{"compound": "SnTaNbS4O2", "space_group": "Cm", "method": "DFT (r2SCAN)", "remark": "doubtful: the cell and its end members may not have kept one structure", "mixing energy relative to SnTaNbO6 and SnTaNbS6 in the Cm structure [meV atom⁻¹]": -53.18}